DFT results

We ran PET-MAD-S 1.6+D3(BJ) (machine-learned potential) on ordered Ga0.75Al0.25Sb (Pmm2, orthorhombic) and found that its volume of the conventional unit cell (8 atoms) is 228.7 Å³ and its volume per atom is 28.58 Å³.

We ran r2SCAN on 2H-carborundum (P63mc, hexagonal) and found that its conventional cell volume is 41.36 Å³ and its number of formula units Z is 2.

When D019 lanthanum trialuminide is calculated with PET-MAD-S 1.6 (machine-learned potential), the unit cell volume is 179.9 Å³, the number of formula units Z is 2 and the volume per atom is 22.48 Å³.

When Ti3CrC (P4/mmm, tetragonal) is calculated with r2SCAN, the unit cell volume is 140.1 Å³ and the number of formula units Z is 2.

When TaNbC (Pm, monoclinic) is calculated with PET-OMat-S (machine-learned potential), the cell volume V is 169.5 Å³ and the number of atoms in the cell is 12.

We ran r2SCAN on La5Ge5Si2 (C2/m, monoclinic) and found that its unit-cell volume is 601.2 Å³ and its number of atoms in the cell is 24.

We ran PET-OMAD-S (machine-learned potential) on Cs3Rb2AuBiSb (R3m, rhombohedral) and found that its cell volume (hexagonal axes) is 1013 Å³ and its number of atoms in the cell is 24.

We ran PBEsol on cotunnite-type barium dihydride and found that its unit cell volume is 210.0 Å³ and its number of formula units Z is 4.